First-principles data

| formula | symmetry | case | method | remark | result |
|---|---|---|---|---|---|
| La₂Au₂Sn | P4/mbm | - | r²SCAN | - | unscreened plasma energy of free electrons 3.95 eV; least unscreened plasma energy over polarisations 3.34 eV; lowest plasmon 12.06 eV; plasmonic quality −ε1/ε2 at 633 nm 0.29; sunlight absorbed by an opaque piece 41 %; daylight through a 10 nm film 26 % |
| alpha-TiNBr | - | - | r2SCAN+rVV10 | - | mean on site force constant (Ti) 262 N/m; mean on site force constant (N) 259 N/m; mean on site force constant (Br) 86 N/m |
| GaAlSeS | P3m1 | - | r2SCAN+rVV10 and r2SCAN | - | mean longitudinal polar phonon 42 meV |
| CdBeS2 | Pna21 | - | r²SCAN | - | field gradient Vzz (Cd) 2.42 ×10²¹ V/m²; field gradient's asymmetry (Cd) 0.61; field gradient Vzz (Be) 0.035 ×10²¹ V/m²; field gradient's asymmetry (Be) 0.27; quadrupole coupling size (Be) 0.045 MHz; highest NQR line (Be) 0.023 MHz |
| KBaAsS₃ | P2₁/c | - | r2SCAN with spin–orbit coupling | - | valence spin splitting 0.00 meV; valence spin splitting coefficient α 0.00 eV Å; conduction spin splitting 0.00 meV; conduction spin splitting coefficient α 0.00 eV Å |
| YMn6Ga6 | Imm2 | - | r²SCAN | - | formation energy -0.31 eV/atom |
| ZnSc2O4 | Fd-3m | - | r2SCAN+rVV10 | - | largest acousto-optic figure of merit for longitudinal sound 0.46 10⁻¹⁵ s³/kg; largest Brillouin figure n⁷p²/ρv 42.2 10⁻⁹ m² s/kg; change of the mean refractive index with pressure 0.14 10⁻³ per GPa; largest stress-optic coefficient 4.60 per TPa |
| BaRhGe3 | I4mm | - | r²SCAN | - | field gradient Vzz (Ba) 1.81 ×10²¹ V/m²; field gradient's asymmetry (Ba) 0.00; quadrupole coupling size (Ba) 10.3 MHz; highest NQR line (Ba) 5.16 MHz; field gradient Vzz (Rh) -1.41 ×10²¹ V/m²; field gradient's asymmetry (Rh) 0.00 |
| Ba₃Nb₄O₁₂ | Im-3m | - | r²SCAN | - | permittivity at 633 nm (ε1) 1.1; permittivity at 633 nm (ε2) 0.20 |
| FeScO₂Br₂ | Pmm2 | - | r2SCAN+U+rVV10 | - | layer spacing in the crystal 8.51 Å; shortest contact between layers 3.87 Å |
| C12H14CaN8 | P21/c | - | HSE06 | - | computed band gap 5.21 eV |
| Ti₂MoCo | P4/mmm | - | r²SCAN | - | formation energy -0.22 eV/atom |
| Sc(TeO3)F | Pnna | F vacancy | r2SCAN with HSE06 band edges | further charges may be stable | zero phonon line (hole capture at charge -1) 2.95 eV; relaxation energy (hole capture at charge -1) 1.60 eV; mean phonon energy (hole capture at charge -1) 43 meV; classical barrier to nonradiative capture (hole capture at charge -1) 0.29 eV; emission peak if radiative (hole capture at charge -1) 1.36 eV; emission width at 300 K (hole capture at charge -1) 0.75 eV |
| YScGa (100) surface | P4/nmm | 10.6 Å film | HSEsol | - | work function 2.91 eV |
| RuNb₂O₇ | P1 | - | r2SCAN+rVV10 | - | largest atomic moment 1.06 μB; magnetisation 0.00 T; lead of parallel spins over the best other order -24 meV per magnetic atom |
| MgAu₇ | Fm-3m | - | r²SCAN | - | elastic constant (C11) 155 GPa; elastic constant (C12) 132 GPa; elastic constant (C44) 25.7 GPa |
| Ti₃In₅ | P2₁/m | - | r²SCAN | - | formation energy -0.09 eV/atom |
| AgCrSe₂ | R3m | - | r²SCAN | - | energy above hull 0.0 meV/atom; cohesive energy 3.43 eV/atom; density 6.23 g/cm³ |
| BiP₂O₇ | P2₁/c | - | r²SCAN | - | field gradient Vzz (Bi) -10.6 ×10²¹ V/m²; field gradient's asymmetry (Bi) 0.97; quadrupole coupling size (Bi) 108 MHz; highest NQR line (Bi) 16.6 MHz |
| Mo₂Rh₄Pt₃ | C2/m | - | r²SCAN | - | computed band gap 0.00 eV |
| a-O₆₀Zn₂₀Sn₂₀ | - | point defect Clᵢ | HSE06 | this method failed its lab check; a learned potential made the glass | standard deviation over sites of the transition level above valence band (+1/0) 0.32 eV; standard deviation over sites of the transition level above valence band (0/-1) 0.23 eV; standard deviation over sites of the transition level above valence band (+1/-1) 0.23 eV |
| K₆NbTlAs₄ | Pnma | - | HSE06 | - | computed least direct gap 1.84 eV; computed band gap with spin-orbit coupling 1.75 eV; computed least direct gap with spin-orbit coupling 1.78 eV |
| Cs₃RbZn₂F₉ | P-3m1 | - | r²SCAN | - | net magnetic moment 0.07 μB/atom |
| TbNiGe3 | Cmmm | - | r²SCAN | - | permittivity at 633 nm (ε1) 1.8; permittivity at 633 nm (ε2) 23 |
| Li₆Ni₂O₇ | P-1 | - | r2SCAN+U | - | nearest neighbours (Ni–O) 1.85 Å; nearest neighbours (Li–O) 1.87 Å |
| Cs₂PbYbCl₆ | Fm-3m | - | r2SCAN+rVV10 shifted to the HSE06 gap | - | direct absorption at 589 nm 0.00 per μm; efficiency of an ideal solar cell 0.5 μm thick by direct absorption 11.7 % |
| MnFe₃Ni₆ | P2₁/m | - | r²SCAN | - | field gradient Vzz (Mn) 0.22 ×10²¹ V/m²; field gradient's asymmetry (Mn) 0.21; quadrupole coupling size (Mn) 1.72 MHz; highest NQR line (Mn) 0.511 MHz |
| EuRh(PO4)2 | C2/m | - | r²SCAN | - | field gradient Vzz (Rh) 5.28 ×10²¹ V/m²; field gradient's asymmetry (Rh) 0.98; field gradient Vzz (P) -1.98 ×10²¹ V/m²; field gradient's asymmetry (P) 0.21 |
| ordered BBr₂Cl | Pm | - | r2SCAN+rVV10 | - | energy above hull 3 meV/atom; cohesive energy 3.40 eV/atom; density 3.01 g/cm³ |
| Ga₃SiCN₃ | Pm | - | r²SCAN | - | bulk modulus 205 GPa |
| Cu₂HgSiTe₂Se₂ | Fmm2 | - | r2SCAN+rVV10 | - | elastic constant (C11) 92.7 GPa; elastic constant (C12) 31.6 GPa; elastic constant (C13) 53.3 GPa; elastic constant (C22) 109 GPa; elastic constant (C23) 50.8 GPa; elastic constant (C33) 77.1 GPa |
| WMo₂Te₂Se₂S₂ | P3m1 | - | r2SCAN+rVV10 | - | states at Fermi level with spin-orbit coupling 0.04 per eV per atom |